Within G0W0 from r2SCAN, before the exciton, C26H26O2N10S14 (P-1) is found to have a one-shot GW bandgap before subtracting the exciton binding energy of 2.58 eV.